Simulation summary

rVV10 gives HgSnSeTe (Amm2, #38) a conventional cell volume of 242.2 Å³ and a number of atoms in the cell of 8.

r2SCAN+U predicts that Sr2CoWO6 (C2/m) has a conventional cell volume (Z = 2) of 250.0 Å³.